Simulation summary

Ir₆MnRe in P4/mmm was studied in r²SCAN, where its formation energy equals -0.24 eV/atom.
ZrSi2 in Cmcm was studied in PBEsol, where its formation energy equals -0.76 eV/atom. Measurements on it find a formation enthalpy of -151 kJ/mol (C49, 298 K).